Task: estimate the PBEsol+DMFT result for Co$_{6}$CdCu$_{2}$Si$_{3}$ (space group Cmmm).
Answer: electronic heat capacity coefficient γ 25.94 mJ/(mol K²)

Q: What does PBEsol+DMFT give for Hf3Mn2Ag (space group P4/mmm)?
A: The electronic heat capacity coefficient γ is 17.214 mJ/(mol K²).